DFT results

compound	functional	remark	refractive index at 633 nm
27.4Ga2O3-38.2GeO2-34.4ZnO glass (mol%)	r2SCAN with HSE06's shift	a learned potential made the glass	1.871
55.7In2O3-18.3Ga2O3-26.1SnO2 glass (mol%)	r2SCAN with HSE06's shift	a learned potential made the glass	2.077
52.4SnO2-15.2In2O3-25.6GeO2-6.7Ga2O3 glass (mol%)	r2SCAN with HSE06's shift	a learned potential made the glass	2.019
Si74N26 glass (mass density 2.586 g cm⁻³)	r2SCAN with HSE06's shift	a learned potential made the glass; this method failed a lab check: refractive index	3.722
Si71B5H24 glass (mass density 1.995 g cm⁻³)	r2SCAN with HSE06's shift	a learned potential made the glass; this method failed a lab check: refractive index	3.546
Si71C29 glass (mass density 2.454 g cm⁻³)	r2SCAN with HSE06's shift	a learned potential made the glass; this method failed a lab check: refractive index	3.587
20.4Ga2O3-20.4In2O3-39.4SnO2-19.7HfO2 glass (mol%)	r2SCAN with HSE06's shift	a learned potential made the glass	2.023
amorphous In83Zn17 oxide	r2SCAN with HSE06's shift	a learned potential made the glass	2.171
amorphous Ga83Si9In8 oxide	r2SCAN with HSE06's shift	a learned potential made the glass	1.860
Si68N14H18 glass (mass density 2.015 g cm⁻³)	r2SCAN with HSE06's shift	a learned potential made the glass; this method failed a lab check: refractive index	3.389
Si9B58H33 glass (mass density 1.526 g cm⁻³)	r2SCAN with HSE06's shift	a learned potential made the glass; this method failed a lab check: refractive index	2.565
amorphous Zn56Mg20Sn16Ga8 oxide	r2SCAN with HSE06's shift	a learned potential made the glass	1.983
72.6SnO2-11.7In2O3-15.6ZnO glass (mol%)	r2SCAN with HSE06's shift	a learned potential made the glass	2.085
43.9Ga2O3-41.7SnO2-14.4HfO2 glass (mol%)	r2SCAN with HSE06's shift	a learned potential made the glass	1.980
55.6In2O3-29.6Ga2O3-14.8ZnO glass (mol%)	r2SCAN with HSE06's shift	a learned potential made the glass	2.057